First-principles data

Within MACE-MPA-0 (machine-learned potential), the neutral tungsten vacancy (site 2 of 2) in trigonal NbW2SnS8 [#156] (36-atom cell, from the pure elements) (remark: doubtful: it includes the strain energy of another functional's geometry) is found to have a defect formation energy of 4.47 eV.
hexagonal Sc3Co2Al4 [#174] (no spin) was studied in MS0, where its calculated band gap equals 0.00 eV.
Within r²SCAN, monoclinic CoSe5 [#10] is found to have a colour CIELAB (L*) of 77, a colour CIELAB (a*) of 1, a colour CIELAB (b*) of 0.00 and a colour CIELAB (C*) of 1.
monoclinic germanium arsenide was studied in r2SCAN + SOC (remark: The undoped crystal's own electrons and holes change the coefficient by 10 μV/K or more up to 10¹⁹ per cm³ at 900 K, and the second set's often at heavier doping and lower temperature too. Those values hang on the gap, and on giving electrons and holes the same relaxation time. r2SCAN usually makes a gap too narrow. HSE06 gives these bands a gap of 0.93 eV), where its undoped conductivity over relaxation time (best conducting, 600 K) equals 0.012 ×10¹⁸ per Ω m s, its undoped conductivity over relaxation time (best conducting, 900 K) equals 0.22 ×10¹⁸ per Ω m s, its undoped conductivity over relaxation time (second, 600 K) equals 0.0095 ×10¹⁸ per Ω m s, its undoped conductivity over relaxation time (second, 900 K) equals 0.18 ×10¹⁸ per Ω m s, its undoped conductivity over relaxation time (third, 600 K) equals 0.0055 ×10¹⁸ per Ω m s and its undoped conductivity over relaxation time (third, 900 K) equals 0.10 ×10¹⁸ per Ω m s.
Within G0W0 with spin-orbit coupling, monoclinic lead tellurite [#14] is found to have a calculated band gap of 4.54 eV.
cubic Sr3SnS4 [#221] was studied in r²SCAN, where its shear modulus equals 32 GPa and its Young's modulus equals 81 GPa.
Within r2SCAN+rVV10, orthorhombic CsHoSiS4 [#19] is found to have a mean Bader charge (Cs) of 0.84 e, a mean Bader charge (Ho) of 2.00 e, a mean Bader charge (Si) of 2.71 e and a mean Bader charge (S) of -1.39 e.
tetragonal Pd7InSb2P2 [#139] was studied in r²SCAN, where its width of hyperbolic range equals 0.00 eV and its mean interband ε2 from 800 to 2500 nm equals 45.
Within r2SCAN+rVV10, K3Cr3TaSe8 [R-3m] is found to have a states at Fermi level with spin-orbit coupling of 0.16 per eV per atom.
Within r2SCAN+U, monoclinic AcCoPaO5 [#15] is found to have a nearest neighbours (Co–O) of 1.97 Å, a nearest neighbours (Pa–O) of 2.16 Å and a nearest neighbours (Ac–O) of 2.47 Å.
rhombohedral NiSi64 [#166] was studied in r²SCAN, where its shear modulus equals 67.6 GPa, its Young's modulus equals 165 GPa, its Poisson ratio equals 0.22, its density equals 2.38 g/cm³, its hydrostatic bulk modulus equals 97.5 GPa and its universal anisotropy index equals 0.22.
Within r2SCAN+rVV10, monoclinic Cr2TiTe4 [#12] (remark: metallic, and in good metals electrons carry most of the heat) is found to have an electronic thermal conductivity by Wiedemann Franz at 300 K (PBEsol) of 7.3 W/(m K), a bulk over shear modulus of 1.62, a longitudinal sound speed of 4.11 km/s, a transverse sound speed of 2.39 km/s, a mean sound speed of 2.66 km/s, a Debye temperature of 271 K and a minimum lattice thermal conductivity of 0.58 W/(m K).
Within r²SCAN, the neutral copper vacancy in enargite-type copper thiophosphate (site 2a at 0 0.15 0, Cu-rich) is found to have a unrelaxed formation energy of 0.53 eV.
MnBeSe2 [I-42d] (on the lattice of MgBeSe2) was studied in PBEsol+DMFT, where its largest lasting moment of a d shell in the paramagnet equals 4.821 μB and its largest instantaneous moment of a d shell equals 4.840 μB.
Within r2SCAN+U, monoclinic CrNb2O6 [#15] (at 300 K) is found to have a lattice thermal conductivity (a) of 3.7 W/(m K), a lattice thermal conductivity (b) of 4.8 W/(m K) and a lattice thermal conductivity (c) of 7.7 W/(m K).
Within r2SCAN+rVV10 with HSE06 band edges, Ca2GeO4(100)/RbPrSe2(10-11) (remark: 4f levels left out) is found to have a valence offset (film less substrate) of -2.21 eV and a conduction offset (film less substrate) of 0.73 eV.
rhombohedral CaGe(BO3)2 [#148] was studied in r²SCAN, where its energy above hull equals 6 meV/atom, its cohesive energy equals 6.14 eV/atom and its density equals 3.82 g/cm³.
cubic Mo3Zn2N [#213] was studied in r²SCAN, where its shear modulus equals 112 GPa, its Young's modulus equals 291 GPa, its Poisson ratio equals 0.30, its density equals 9.26 g/cm³, its hydrostatic bulk modulus equals 242 GPa and its universal anisotropy index equals 0.03.
A strontium atom occupying a silver lattice site in tetragonal Ag2BeSiS4 [#82] (site 2c at 0 0.5 0.25, in the growth that favours it most) was studied in r2SCAN with HSE06 band edges, where its formation energy with Fermi level in mid gap equals 1.80 eV.
Within r2SCAN+rVV10, orthorhombic Cs2TlCl5 [#62] is found to have a density of 4.20 g/cm³.
Within HSE06, triclinic KNa2CuF8 [#2] is found to have a sizes of the largest moments within atomic spheres (Cu) of 0.55 μB and a sizes of the largest moments within atomic spheres (F) of 0.48 μB.
triclinic C40H28MnN2O6 [#2] was studied in r2SCAN+rVV10, where its quadrupole coupling size (Mn) equals 45.9 MHz and its highest NQR line (Mn) equals 13.6 MHz.
Within r2SCAN+rVV10, tetragonal In2AlAs3 [#119] is found to have a nearest neighbours (Al–As) of 2.48 Å and a nearest neighbours (In–As) of 2.61 Å.
A defect pair of an interstitial hydrogen atom and a magnesium atom occupying an aluminum lattice site in α-alumina [#167] was studied in HSE06 (remark: shallow levels aren't counted), where its highest stable charge equals 2 e and its lowest stable charge equals -2 e.
Within r2SCAN+rVV10, orthorhombic Ba5P9 [#43] is found to have a rms displacement along one axis at 0 K (Ba) of 0.043 Å and a rms displacement along one axis at 0 K (P) of 0.059 Å.
hexagonal Hf4CuAlN2 [#187] was studied in r²SCAN, where its colour CIELAB (L*) equals 73, its colour CIELAB (a*) equals 4, its colour CIELAB (b*) equals -5 and its colour CIELAB (C*) equals 6.
The (111) surface of Cs4(OCN)Cl3 [I4mm] was studied in r²SCAN, where its surface energy equals 0.16 J/m2.
Ba(N3)2 [P21/m] was studied in r²SCAN, where its mean on site force constant (Ba) equals 83 N/m and its mean on site force constant (N) equals 691 N/m.
orthorhombic Sr2Bi2O7 [#74] was studied in r²SCAN, where its bulk over shear modulus equals 1.81, its longitudinal sound speed equals 5.39 km/s, its transverse sound speed equals 3.04 km/s, its mean sound speed equals 3.38 km/s, its Debye temperature equals 407 K and its minimum lattice thermal conductivity equals 1.0 W/(m K).
monoclinic Sn4TeS3 [#6] was studied in r2SCAN and r2SCAN+rVV10, where its largest Pockels coefficient equals 11.7 pm/V, its largest n3r equals 637 pm/V and its largest n3r over the permittivity along the field equals 18.7 pm/V.
Within r²SCAN, tetragonal Sr2Cu2CoO2Se2 [#139] is found to have a log moment slope with log volume of 0.06 and a hydrostatic bulk modulus of 77.6 GPa.
Within r²SCAN, Hf2ON2 [P1] is found to have a distance to the next valence band of 0.04 eV.